Computed values

## hexagonal TiB₂
r2SCAN results
remark: without LO-TO splitting
ω_max(Γ): 892 1/cm

## Cu₂CdSiSSe₃ [Cm], +0.8% uniaxial strain parallel to [100]
PBEsol results
lowest zone-centre optic mode frequency (negative when imaginary): 46.31 1/cm

## NaHIBr [Cm]
r²SCAN+rVV10 results
average atomic basin volume of sodium from Bader analysis: 10.1 Å3
average atomic basin volume of hydrogen from Bader analysis: 4.6 Å3
average atomic basin volume of iodine from Bader analysis: 52.0 Å3
average atomic basin volume of bromine from Bader analysis: 42.6 Å3

## delafossite CuCrO₂
r²SCAN+U, with HSE06's ε∞ results
remark: the highest of several in any direction
Γ-point LO phonon wavenumber: 776 1/cm

## SrAuAs [P-6m2]
HSE06 results
volume per atom: 24.9 Å³ per atom

## Fe₃(BO₃)₂ [Pnnm]
r²SCAN+U results
44 component of the elastic stiffness tensor in Voigt notation: 41.1 GPa
55 component of the elastic stiffness tensor in Voigt notation: 52.1 GPa
66 component of the elastic stiffness tensor in Voigt notation: 43.3 GPa

## La₆Fe₂Zn [Immm]
r2SCAN results
number of 3d electrons per zinc atom in filled states: 9.9
mean energy of the filled zinc 3d states measured from the Fermi level: -7.05 eV

## NiSi [Pmmn], +3.38% shear strain between [001] and [010]
PET-OMat-S (machine-learned potential) results
strain-induced change in total energy: 4.709 meV per atom
shear stress: 3.897 GPa

## SrMgAgGe₂ [I4̄m2]
r2SCAN results
ρλ product along the least favorable axis: 25.1 ×10⁻¹⁶ Ω m²

## Sc₃Ir₄Zn [P4/mmm]
r2SCAN results
Sc 3d contribution to N(EF) in states per eV per Sc atom: 0.20
Ir 5d contribution to N(EF) in states per eV per Ir atom: 0.20
Zn 3d contribution to N(EF) in states per eV per Zn atom: 0.010

## La₂IrAg [Pnma]
r2SCAN results
La 5d contribution to N(EF) in states per eV per La atom: 0.99
La 4f contribution to N(EF) in states per eV per La atom: 0.077
Ir 5d contribution to N(EF) in states per eV per Ir atom: 0.20
Ag 4d contribution to N(EF) in states per eV per Ag atom: 0.046

## C₈H₂₄FeGe₄N₂S₁₀ [I4̄]
r²SCAN+rVV10 results
number of 3p electrons per sulfur atom in filled states: 4.6
occupied S 3p band center relative to the valence band maximum: -3.33 eV